Computed values

With r2SCAN+rVV10, we obtain for MgGa2TeSe6 (space group C2/c) a Vzz at the Mg nucleus of -0.90 ×10²¹ V/m², an electric field gradient asymmetry η at the magnesium nucleus of 0.07, a Mg quadrupolar coupling magnitude of 4.34 MHz, a frequency of the uppermost Mg NQR line of 1.30 MHz, a Vzz at the Ga nucleus of 4.97 ×10²¹ V/m² and an electric field gradient asymmetry η at the gallium nucleus of 0.43.

With r2SCAN+rVV10, we obtain for C16H14O4S2 (space group P-1) a ΔEf of -0.2 eV/atom.

Calculations on francium nickel fluoride (Fr2NiF6) (space group Fm-3m) with DFT-HSE06 yield a computed min. direct gap of 4.579 eV and an optical transition energy (median) of 12.91 eV.

With DFT-PBEsol, we obtain for YMgCo2 intermetallic (space group Pmma) (remark: the magnetic order is undecided) a net magnetization of 0.6 μB/atom.

With DFT-r2SCAN, we obtain for NaCaPaO4 (space group Imma) a computed electronic band gap of 3.6 eV.

Calculations on MoPdNi2Ge2 (space group P4mm) (-1.5% uniaxial strain along [001]) with AM05 yield an electronic density of states near the Fermi level (within about 0.2 eV) of 0.845 states/eV per atom.

With DFT-r2SCAN, we obtain for Y8GeSe4S3 (space group R-3m) a computed electronic band gap of 0.0 eV.

With DFT-r2SCAN, we obtain for nickel titanium sulfide (NiTi3S6) (space group R-3) a reflectivity (450 nm) of 32 %, a reflectivity (550 nm) of 35 %, a reflectivity (633 nm) of 36 % and a reflectivity (650 nm) of 37 %.

Calculations on the orthorhombic ScGe (010)/trigonal CuScS2 (11-20) interface with r2SCAN+rVV10 with HSE06 band edges (remark: this method failed a lab check: a barrier's change between two metals on one substrate) yield a Schottky barrier to the conduction band of 0.468 eV and a Schottky barrier to the valence band of 1.38 eV.

With DFT-PBEsol, we obtain for C5FeO5 (space group C2/c) a computed min. direct gap of 3.627 eV.

Calculations on rubidium manganese neptunium bromide (RbMnNpBr6) (space group P-31c) with r2SCAN+U yield a Np 5f-band center vs. VBM (occupied states) of -0.31 eV, an electron occupation of the 4p subshell per bromine atom of 5.5 and a Br 4p-band center vs. VBM (occupied states) of -2.37 eV.

With r2SCAN+rVV10, we obtain for In4Se3S (space group P6_3mc) a conduction-band effective mass parallel to the ab plane of 0.17 m_e and an electron effective mass along c of 0.11 m_e.

With r2SCAN+rVV10, we obtain for Pu2H2IBr3 (space group P3m1) a mean Bader basin volume V_Bader of Pu of 19.6 Å3, a mean Bader basin volume V_Bader of H of 7.4 Å3, a mean Bader basin volume V_Bader of I of 40.0 Å3 and a mean Bader basin volume V_Bader of Br of 33.9 Å3.

Calculations on AlN (000-1) covered by CaSi2 with r2SCAN with HSE06 band edges (remark: this method failed its lab check) yield a Schottky barrier to the conduction band of 1.84 eV and a Schottky barrier to the valence band of 3.76 eV.

With DFT-r2SCAN, we obtain for LiSr3SbO6 (space group R-3c) a frequency of the highest polar LO mode of 678 cm^-1.

Calculations on CaMg14CrO16 (space group Pmmm) with r2SCAN+U yield a net magnetization of 0.1 μB/atom.

With HSE06 + spin-orbit coupling, we obtain for the junction between GaAs1−xSbx (x = 0.9375) and InxGa1−xAs (x = 0.9375) on a (001) InAs substrate a conduction band discontinuity ΔEc (positive if higher in the second layer) of -0.814 eV, a valence band discontinuity ΔEv (positive if higher in the first layer) of 0.543 eV, a computed energy gap of the first layer of 0.548 eV and a computed energy gap of the second layer of 0.277 eV.

With r2SCAN0, we obtain for Sr16GeSi7O32 (space group P1) a net magnetization of 0.0 μB/atom.

Calculations on YMg5Au2 intermetallic (space group Immm) with DFT-r2SCAN yield a density of states at the Fermi level with spin-orbit coupling of 0.47 per eV per atom.

Calculations on In3HfBr7 (space group Cm) with r2SCAN+rVV10 yield an energy above hull (E_hull) of 56 meV per atom, a cohesive energy per atom of 3.37 eV/atom, a mass per unit volume of 4.73 g cm⁻³ and a formation energy with SOC of -1.088 eV/atom.

With DFT-r2SCAN, we obtain for cerium hafnium niobium nitride (Ce2HfNbN5) (space group Cmc2_1) an average partial charge on cerium by Bader partitioning of 1.87 e, an average partial charge on hafnium by Bader partitioning of 2.32 e, an average partial charge on niobium by Bader partitioning of 2.28 e and an average partial charge on nitrogen by Bader partitioning of -1.67 e.

With r2SCAN with HSE06 band edges, we obtain for an Al substitutional on Sn (Al_Sn) in tetragonal perovskite strontium stannate (remark: further charges may be stable) a ZPL of the conduction-band-to-defect transition (initial charge state 0) of 2.28 eV, a lattice relaxation energy for electron capture by the 0 charge state of 1.01 eV, a mean phonon energy of the q → q − 1 electron-capture transition with q = 0 of 56 meV, a lower-bound estimate of the Huang–Rhys parameter S for electron trapping in charge state 0 of 18.1, a classical electron capture barrier ΔEb (initial charge 0) of 0.39 eV and a photoluminescence peak energy for radiative recombination of a conduction-band electron with the defect in charge state 0 of 1.26 eV.

Calculations on CuAlAt4 (space group I-4) with r2SCAN+rVV10 shifted to the HSE06 gap yield a n(0) of 2.29, a clamped-ion dielectric permittivity ε(∞) of 5.22, a RI at 589 nm of 2.43, a double refraction at long wavelengths of 0.018, a Δn(589 nm) of 0.036 and an optical absorption edge at 1 μm⁻¹ (direct transitions only) of 2.65 eV.

With r2SCAN shifted to the HSE06 gap, we obtain for BiCuZrS4 (space group Imma) a n(0) of 3.25, a clamped-ion dielectric permittivity ε(∞) of 10.6, a RI at 589 nm of 3.92, a double refraction at long wavelengths of 0.056, a Δn(589 nm) of 0.838 and an optical absorption edge at 1 μm⁻¹ (direct transitions only) of 1.33 eV.